DFT results

Crystal	Symmetry	System	Theory	Remark	Result
triclinic nickel(II) titanate (NiTiO3)	No. 1	-	HSE06	-	calculated minimum direct band gap 2.98 eV
CuIn5Se8	F-43m	-	r2SCAN+rVV10	-	average phonon frequency 130 cm-1; TD derived from the average phonon frequency 250 K; largest phonon band gap 12 cm-1; zero-point vibrational energy (ZPVE) 24.3 meV per atom; specific isochoric heat capacity cv at T = 298 K 0.265 J/g·K
TmAgSe2	P212121	Sr on Ag's site, in the growth that favours it most	r2SCAN with HSE06 band edges	-	ΔHf (EF = E_VBM + Eg/2) 1.63 eV
monoclinic YMn9Fe3	No. 12	-	r²SCAN	-	net magnetization 0.073 T; spin polarization P at the Fermi energy 11 %
trigonal V10Si6C (10-10)	No. 162	top layer 2 Si, then 2 V	r²SCAN	-	work function 4.8 eV
film of cubic CdS(100) on tetragonal AgIn5Se8(001)	-	-	r2SCAN+rVV10 with HSE06 band edges	-	barrier height for holes going from the film to the substrate 0.639 eV; barrier height for electrons going from the substrate to the film 1.57 eV
trigonal TlTaTeO6	No. 149	-	r2SCAN shifted to the HSE06 gap	-	calculated onset–gap separation (E_onset − E_gap) 1.14 eV; optical absorption edge at 10 μm⁻¹ (direct transitions only) 5.01 eV; direct optical absorption coefficient α at λ = 589 nm 0.00 per μm; ideal solar cell efficiency for a 0.5 μm thick absorber with direct absorption only 5.9 %
orthorhombic SrAu2SnSe4	No. 23	under 8 GPa pressure	HSE06	-	calculated band gap Eg 0.3 eV
tetragonal Cs2MgNbTe4	No. 121	-	r²SCAN	-	site magnetic moment (max.) 0.68 μ_B; net magnetization 0.00 T
tetragonal Ti6C2O	No. 136	-	r²SCAN	-	absorption cross section per unit volume of a small sphere in water from 400 to 700 nm 14 μm²/μm³; absorption cross section per unit volume of a small sphere in water from 700 to 1350 nm 6.2 μm²/μm³
a-Ti–Nb–O (17.4 at.% Ti, 13.7 at.% Nb and 68.9 at.% O)	-	-	r2SCAN+rVV10	a learned potential made the glass	specific heat capacity in the harmonic approximation at 100 K 0.218 J/g·K; specific heat capacity in the harmonic approximation at 150 K 0.342 J/g·K; specific heat capacity in the harmonic approximation at 200 K 0.440 J/g·K; specific heat capacity in the harmonic approximation at 250 K 0.514 J/g·K; specific heat capacity in the harmonic approximation at 300 K 0.569 J/g·K; specific heat capacity in the harmonic approximation at 400 K 0.641 J/g·K
chalcopyrite zinc tin phosphide (001)	No. 122	-	r2SCAN+rVV10	-	surface energy σ 1.0 J/m2
monoclinic LiNiPt2O6	No. 12	-	r2SCAN+U	-	effective mass of holes at 4° to the a-axis 2.0 m_e; b-axis hole mass mh,b 4.8 m_e; hole effective mass at 4 degrees from the direction perpendicular to the ab plane 8.2 m_e
orthorhombic LaPdZn2Al	No. 44	-	HSE12s	-	calculated band gap Eg 0.0 eV
orthorhombic Ba2TiZrO6	No. 38	-	SevenNet-l3i5 (machine-learned potential)	-	heat of formation -3.2 eV/atom
FrSbCl4	C2/m	-	r2SCAN+rVV10 shifted to the HSE06 gap	-	refractive index at 589 nm at 55° to the c axis 1.91; index of refraction at 30° to the a-axis for a wavelength of 589 nm 2.04; refractive index for 589 nm light polarised parallel to the b-axis 2.06